Computed values

Ca$_2$IrNi$_4$Sb$_3$ (space group C222), Sb-site As (4-fold site), on 1 of 9 sublattice sites | GAM (remark: doubtful: the cells may differ in a second way, such as a distortion that only some of them made, so their differences needn't come from the stated change) | substitution energy E$_{sub}$: 0.33 eV